- ScMgGa4 (Immm): r2SCAN interband contribution to ε_2 at 0.5 eV 41, interband contribution to ε_2 at 0.75 eV 51, interband contribution to ε_2 at 1 eV 44, interband contribution to ε_2 at 1.25 eV 42, interband contribution to ε_2 at 1.5 eV 41, interband contribution to ε_2 at 2 eV 34
- SrPdCuSbAs (P4/nmm): r2SCAN interband contribution to ε_2 at 0.5 eV 52, interband contribution to ε_2 at 0.75 eV 51, interband contribution to ε_2 at 1 eV 28, interband contribution to ε_2 at 1.25 eV 21, interband contribution to ε_2 at 1.5 eV 12, interband contribution to ε_2 at 2 eV 5.6
- PaRuP (P-6m2): r2SCAN interband contribution to ε_2 at 0.5 eV 67, interband contribution to ε_2 at 0.75 eV 42, interband contribution to ε_2 at 1 eV 24, interband contribution to ε_2 at 1.25 eV 27, interband contribution to ε_2 at 1.5 eV 20, interband contribution to ε_2 at 2 eV 30
- Nb2PtSe2S4 (C2/m): r2SCAN+rVV10 interband contribution to ε_2 at 3 eV 9.9, interband contribution to ε_2 at 5 eV 12